DFT results

Formula, Space group, Case, Functional, Remark, Result, expt.
Ba₂O₆SnTi, Fm3̄m, temperature: 300, r²SCAN, -, "lattice thermal conductivity in its best direction at 300 K by the Boltzmann equation in r2SCAN 8.21 W/(m K); lattice thermal conductivity in its worst direction at 300 K by the Boltzmann equation in r2SCAN 8.21 W/(m K); ratio of the best direction's lattice thermal conductivity to the worst's at 300 K by the Boltzmann equation in r2SCAN 1.00; mean lattice thermal conductivity with one isotope of each element at 300 K by the Boltzmann equation in r2SCAN 8.28 W/(m K); mean width of the phonons, as a share of their frequency, at 300 K by the Boltzmann equation in r2SCAN 2.1 %; share of the lattice thermal conductivity that is tunnelling between modes at 300 K by the Boltzmann equation in r2SCAN 6 %", -
CoNiSi₄, P4/nmm, 2:2 superlattice, PBEsol, -, density 5.026 g/cm³; mean distance to the nearest neighbour 2.292 Å; lattice constant a 3.764 Å; lattice constant c 10.72 Å; mean distance from Ni to its 8 nearest neighbours 2.323 Å; mean distance from Co to its 8 nearest neighbours 2.298 Å, -
B₂Co₂Sc, I4/mmm, -, PBE, -, density 6.00 g/cm³; energy above competing phases -11 meV/atom; cohesive energy 5.95 eV/atom; states at Fermi level 0.43 per eV per atom, -
NiO₂Zn, P4/mmm, -, r²SCAN+U+rVV10, -, largest atomic moment 1.66 μB; magnetisation 0.00 T; lead of parallel spins over the best other order -115 meV per magnetic atom, -
chalcopyrite AlAs₂Ga, I4̄2d, -, PBEsol, -, elastic constant C33 108.9 GPa; elastic constant C44 52.91 GPa; Poisson's ratio (Hill average) 0.258; Vickers hardness (empirical estimate) 6.212 GPa; longitudinal speed of sound in a polycrystal 5.298 km/s; transverse speed of sound in a polycrystal 3.027 km/s, -
Hf₄N₅, I4/m, -, r²SCAN, -, net magnetic moment 0.00 μB/atom, -
Fe₄Li₄Ni₃O₁₁, C2/m, -, r²SCAN+U, -, largest atomic moment 3.94 μB; magnetisation 0.00 T; lead of parallel spins over the best other order -135 meV per magnetic atom, -
Fe₂O₄Si spinel, -, -, r²SCAN+U, -, density 4.82 g/cm³, density 4.85 g/cm³ (spinel)
NaSbSe2, R-3m, -, r²SCAN+rVV10, -, net magnetic moment 0.00 μB/atom, -
Al₄La, I4/mmm, -, PBEsol, -, volume 20.8 Å³/atom, -
Cu₂Ge₂Sr, I4/mmm, "(100) surface plane, thickness t = 4.2 Å", PBEsol, doubtful, density of states within about 0.2 eV of the Fermi level 0.601 states/eV per atom, -
PdF2, P-31m, -, "r²SCAN, from the elastic constants", -, longitudinal sound speed of a polycrystal 4.57 km/s; shear sound speed of a polycrystal 2.02 km/s; Debye temperature from the elastic constants 278 K, -